{"compound": "NbV2O6", "space_group": "Amm2", "method": "r2SCAN+U", "magnetic moment [μB per formula unit]": 3.00}
{"compound": "Rh3ZnB (rhodium zinc boride)", "space_group": "Pm-3m", "method": "r2SCAN", "magnetic moment [μB per formula unit]": 0.00}
{"compound": "Li4La3Ge4 (lithium lanthanum germanide)", "space_group": "Immm", "method": "r2SCAN+rVV10", "net moment [μB/formula unit]": 0.00}
{"compound": "TmZnSn2 intermetallic", "space_group": "P4/nmm", "method": "vdW-DF2", "remark": "other calculations of this phase find no net moment", "magnetic moment per formula unit [μB]": 1.25}
{"compound": "La2Ga2Si (lanthanum gallium silicide)", "space_group": "Cmcm", "method": "r2SCAN+rVV10", "remark": "the magnetic order is undecided", "magnetic moment per formula unit [μB]": 0.51}
{"compound": "MgZnGa intermetallic", "space_group": "Imm2", "method": "PBEsol", "total magnetic moment [μB/formula unit]": 0.00}
{"compound": "YMn2Si", "space_group": "R3m", "method": "r2SCAN", "magnetic moment [μB/formula unit]": 0.00}
{"compound": "TlBiTiSnO6", "space_group": "F-43m", "method": "r2SCAN", "magnetic moment per formula unit [μB]": 0.00}
{"compound": "ReAlSi (rhenium aluminum silicide)", "space_group": "P4/nmm", "method": "vdW-DF-cx", "total magnetic moment per formula unit [μ_B]": 0.00}
{"compound": "TlErS2 (thallium erbium sulfide)", "space_group": "P6_3/mmc", "method": "TASK", "remark": "another spin order may be lower", "total magnetic moment per formula unit [μB]": 3.00}
{"compound": "Mn2Co3Ge (manganese cobalt germanide)", "space_group": "P-3m1", "method": "HSE06", "total magnetic moment [μB per formula unit]": 10.92}
{"compound": "PbHfO3 (lead hafnium oxide)", "space_group": "R3c", "method": "r2SCAN", "magnetic moment [μB/formula unit]": 0.00}
{"compound": "Sc9Bi5O5", "space_group": "C2/m", "method": "r2SCAN+rVV10", "total spin moment [μB/formula unit]": 0.00}
{"compound": "NiAlO3 (nickel aluminum oxide)", "space_group": "R-3", "method": "HSE06", "remark": "another spin order may be lower", "total magnetic moment [μB/formula unit]": 1.0}
{"compound": "Y2Pt3Zn", "space_group": "R-3m", "method": "r2SCAN", "magnetic moment [μB per formula unit]": 0.00}
{"compound": "CuSeS", "space_group": "P213", "method": "r2SCAN+rVV10", "total magnetic moment [μB per formula unit]": 0.00}
{"compound": "Ba2IrPtGa2", "space_group": "P-6m2", "method": "r2SCAN+rVV10", "magnetic moment per formula unit [μB]": 0.00}
{"compound": "Ti2Cd", "space_group": "P63/mmc", "method": "r2SCAN+SOC", "remark": "another spin order may be lower", "magnetic moment per formula unit [μB]": 2.14}
{"compound": "AgBiW2O8 (silver bismuth tungsten oxide)", "space_group": "C2/m", "method": "r2SCANh", "total magnetic moment per formula unit [μB]": 0.00}
{"compound": "K6NbAs4", "space_group": "P63mc", "method": "r2SCAN+rVV10", "magnetic moment [μB/formula unit]": 1.00}
{"compound": "TlLaSe2 (thallium lanthanum selenide)", "space_group": "P6_3/mmc", "method": "r2SCAN+rVV10", "total magnetic moment [μB per formula unit]": 0.00}
{"compound": "CuBe3AlO5 (copper beryllium aluminum oxide)", "space_group": "R3m", "method": "r2SCAN", "net magnetic moment [μB/formula unit]": 0.00}
{"compound": "VPtSe3Te", "space_group": "Cm", "method": "r2SCAN+D3(BJ)", "remark": "another spin order may be lower", "net magnetic moment [μB per formula unit]": 0.99}
{"compound": "Ga2Hf5N3 (gallium hafnium nitride)", "space_group": "R-3m", "method": "r2SCAN", "net moment [μB/formula unit]": 0.00}